| crystal | symmetry | theory | remark | result |
|---|---|---|---|---|
| CoMn3 | P4/nmm | DFT (PBEsol) | doubtful | formation energy 0.01 eV per atom |
| BiInSeS2 | P21/m | HSE06 with spin–orbit coupling | - | undoped conductivity over relaxation time (900 K) 0.0032 ×10¹⁸ per Ω m s |
| Tl₂PbGeCl₆ | C2/m, no. 12 | r²SCAN+rVV10 | - | hole mass (at 4° from c) 0.24 m_e; hole mass (at 4° from the normal to the bc plane) 0.29 m_e; hole mass (along b) 0.34 m_e |
| CuSi2P3 | Cc | HSE06 with spin–orbit coupling | - | undoped Seebeck coefficient (best conducting, 600 K) -82 μV/K; undoped Seebeck coefficient (best conducting, 900 K) -47 μV/K; undoped Seebeck coefficient (second, 600 K) -819 μV/K; undoped Seebeck coefficient (second, 900 K) -12 μV/K; undoped Seebeck coefficient (third, 600 K) 253 μV/K; undoped Seebeck coefficient (third, 900 K) -554 μV/K |
| Ti2NbGe6 | C222 | r2SCAN meta-GGA | - | electrons per atom (filled shells, Ge 4p) 2.7; band centre from the Fermi level (filled shells, Ge 4p) -3.67 eV |
| MgRh₂Bi₂ | Pmmn, no. 59 | r2SCAN meta-GGA | - | magnetisation 0.040 T; spin polarisation at Fermi level 4 % |
| amorphous (Al₂O₃)₀.₄₆₃(SiO₂)₀.₃₇₄(Y₂O₃)₀.₁₆₃ | - | r²SCAN with HSE06's shift | a learned potential made the glass | calculated Tauc gap 5.953 eV; refractive index at 633 nm 1.692 |
| BaCa₂RhO₅ | Immm, no. 71 | r2SCAN meta-GGA | - | bulk over shear modulus 1.80; longitudinal sound speed 6.53 km/s; transverse sound speed 3.69 km/s; mean sound speed 4.10 km/s; Debye temperature 510 K; minimum lattice thermal conductivity 1.3 W/(m K) |
| NbRh₂ | Pnma, no. 62 | r2SCAN meta-GGA | - | states at the Fermi level 0.68 per eV per atom |
| epsilon-titanium(II) oxide | - | r²SCAN+U | - | compliances at 0 K (S11 + S12) 2.48 1/TPa; compliances at 0 K (S13) -0.64 1/TPa; compliances at 0 K (S33) 3.12 1/TPa |
| Sc₆Ag₅Zn | Immm, no. 71 | r2SCAN meta-GGA | - | nearest neighbours (Sc–Ag) 2.93 Å; nearest neighbours (Sc–Zn) 2.93 Å |
| Rh₂Co₄AlGa₅ | I4/mmm, no. 139 | r2SCAN meta-GGA | - | volume 12.3 Å³ per atom |